C18H12P4 (P-1) / r2SCAN+D3(BJ) / computed band gap: 0.88 eV
Y3Ga5O12 (Ia-3d), N_{O} / HSE06 (remark: further charges may be stable) / transition level above valence band (0/-1): 2.47 eV / transition level below conduction band (0/-1): 2.87 eV
Ba2Pd3Sn4Ge (P-4m2) / r²SCAN / electrons per atom (filled shells, Ba 5p): 6.0 / band centre from the Fermi level (filled shells, Ba 5p): -13.58 eV / electrons per atom (filled shells, Pd 4d): 9.4 / band centre from the Fermi level (filled shells, Pd 4d): -3.08 eV / electrons per atom (filled shells, Sn 5s): 1.5 / band centre from the Fermi level (filled shells, Sn 5s): -7.27 eV
ordered Hf0.5Ti0.5Au (P4mm), -0.75% biaxial strain in the (001) plane / r²SCAN / lowest optical phonon at the zone centre (negative if imaginary): 97.97 cm⁻¹
InSn2I5 (I4/mcm) / r2SCAN+rVV10 / gap slope with pressure: -92.6 meV/GPa / computed gap slope with log volume: 1.52 eV / computed least direct gap slope with log volume: 1.38 eV / hydrostatic bulk modulus: 16.4 GPa
Mg2Pd3Cu (P4/mmm) / r²SCAN / mean Bader charge (Mg): 1.59 e / mean Bader charge (Pd): -1.10 e / mean Bader charge (Cu): 0.13 e
Sb4Al3P6As (R3m) / PBEsol / volume: 26.9 Å³ per atom
AcCr3(BO3)4 (R32) / r2SCAN+U / magnetic moment: 0.15 μB per atom
Y3Pt2 (P-3m1) / r²SCAN / states at the Fermi level per eV per atom of its element (Y 4d): 0.47 / states at the Fermi level per eV per atom of its element (Pt 5d): 0.094
AuInSTe (R3m) / HSE06 (remark: without LO-TO splitting) / highest zone-center phonon: 199 cm⁻¹
BaCu5Al2 (Immm) / r²SCAN / plasma frequency: 5.22 eV / rms Fermi velocity: 6.17 ×10⁵ m/s / resistivity times mean free path: 12.1 ×10⁻¹⁶ Ω m² / lowest plasma frequency: 4.02 eV / highest plasma frequency: 6.13 eV / resistivity times mean free path along best axis: 8.87 ×10⁻¹⁶ Ω m²
Zr3Ni2In3 (P-62m) / r²SCAN / interband ε2 (0.5 eV): 48 / interband ε2 (0.75 eV): 20 / interband ε2 (1 eV): 27 / interband ε2 (1.25 eV): 39 / interband ε2 (1.5 eV): 37 / interband ε2 (2 eV): 22
R3m KNO3(11-20) on P-3m1 HfS2(0001) / r2SCAN+rVV10 with HSE06 band edges / valence offset (film less substrate): -0.79 eV / conduction offset (film less substrate): 2.42 eV
Zn2Si2AsP3 (C2), Al on Si's site / r2SCAN with HSE06 band edges / transition level above valence band (0/-1): 0.04 eV / transition level below conduction band (0/-1): 1.86 eV
F as an interstitial at the interface of NiSi(212) on Si(001), 1.69×10¹⁴ per cm² / HSE06 (remark: another sort of site lies lower; the contact is strongly strained; a lone dopant may differ; an idealized interface; the same calculation in r2SCAN failed its lab check) / segregation energy (from the interior of Si): -1.62 eV / segregation energy (from the interior of NiSi): -3.29 eV / partition energy (inside NiSi less inside Si): 1.67 eV
WSeTe/PbFI vdW heterojunction / r2SCAN+rVV10 / binding energy: 12.8 meV/Å² / spacing: 3.89 Å / interface dipole: 0.0620 eV